formula, symmetry, system, method, average Li binding energy [eV/atom], average voltage for full Li extraction [V], "volume expansion on Li insertion, relative to the empty host [%]", energy above competing phases after complete Li removal [meV atom⁻¹], E_hull after complete Li extraction [meV atom⁻¹]
orthorhombic lithium iron titanium oxide LiFeTiO4, Imma, element: Li, r2SCAN+U, 5.20, 5.20, 3.4, 296, 296